Computed values

crystal	space group	functional	result
Sc₆Ru₅Sn	No. 71	r²SCAN	compression modulus 139 GPa
HfTaNb4	C2/m	r²SCAN	theoretical Eg^SOC 0.00 eV